First-principles data

r2SCAN run on ZnInGaSe4 (space group I-4, No. 82) finished: NLO coefficient d_powder = 32.7 pm/V, d_max for E(2ω) ∥ E(ω) = 44.7 pm/V, Miller's ratio = 0.157 pm/V
r2SCAN run on Nb2O2(Se2O5)(SeO3)2 (space group Pc) finished: NLO coefficient d_powder = 1.83 pm/V, d_max for E(2ω) ∥ E(ω) = 3.03 pm/V, Miller's ratio = 0.056 pm/V